First-principles data

DFT (r2SCAN) run on CaYNi4Sn2 in P-6m2 finished: states at the Fermi level = 0.62 per eV per atom